Calculated properties

When RbAgSc2S4 in P-6m2 is calculated with PBEsol, the lowest ω_opt(Γ) (< 0 if imaginary) is -26.25 cm⁻¹, the average high-frequency dielectric constant is 7.245, the long-wavelength refractive index n∞ averaged over polarisation directions is 2.692 and the Δn (ne − no) is -0.307.
When Li5H4F in C2/m is calculated with r²SCAN, the lowest ω_opt(Γ) (< 0 if imaginary) is 235.6 cm⁻¹.
We ran LDA on orthorhombic lead(II) oxide in Pnma, No. 62 (-3% biaxial strain in the (100) plane) (remark: doubtful) and found that its lowest ω_opt(Γ) (< 0 if imaginary) is 15.17 cm⁻¹.
We ran HSE06 on tetragonal ordered LiAl0.5Ga0.5Se2 in I-4, No. 82 and found that its lowest ω_opt(Γ) (< 0 if imaginary) is 78.96 cm⁻¹.
We ran PBEsol on PtHgS2 in P3m1 and found that its lowest ω_opt(Γ) (< 0 if imaginary) is 18.72 cm⁻¹.
We ran PET-OMat-S (machine-learned potential) on Sr2Au2NiO2Se2 in I4/mmm (on the lattice of Sr2Ag2NiO2Se2) and found that its lowest ω_opt(Γ) (< 0 if imaginary) is -58.88 cm⁻¹.
We ran r²SCAN on BaSiO3 in R-3m (-1.2% biaxial strain in the (11-20) plane) and found that its lowest ω_opt(Γ) (< 0 if imaginary) is 117.9 cm⁻¹, its average high-frequency dielectric constant is 3.672 and its long-wavelength refractive index n∞ averaged over polarisation directions is 1.916. In the lab, unstrained BaSiO3 (P212121) shows a refractive index of 1.67.
We ran PET-MAD-S 1.6 (machine-learned potential) on tetragonal strontium thioaluminate in I422, No. 97 and found that its lowest ω_opt(Γ) (< 0 if imaginary) is 72.68 cm⁻¹, its mean κ_lat (T = 300 K) is 3.928 W/mK, its in-plane (⊥ c) lattice thermal conductivity at 300 K is 1.808 W/mK, its lattice thermal conductivity in the c direction at 300 K is 8.167 W/mK and its Tr(κL)/3 at 300 K with zero isotopic mass variance is 3.958 W/mK.